Calculated properties

[r2SCAN meta-GGA] ZrMn0.75Ir0.25Ge (space group Pnma), random-alloy phase: E_f = -0.8 eV/atom
[r2SCAN meta-GGA] In2ScYO6 (space group R3): electron effective mass = 0.41 m0